{"compound": "Mg3MoN4", "space_group": "P1", "method": "r²SCAN", "formation energy per atom [eV atom⁻¹]": -0.91}
{"compound": "YPtZnAl2", "space_group": "I4mm", "method": "N12", "formation energy per atom [eV atom⁻¹]": -0.74}
{"compound": "Pa3P4 (protactinium phosphide)", "space_group": "I-43d", "method": "r²SCAN", "formation energy per atom [eV atom⁻¹]": -1.36}
{"compound": "RhPt3", "space_group": "P4/mmm", "method": "r2SCAN+D3(BJ)-ATM", "formation energy per atom [eV atom⁻¹]": -0.01}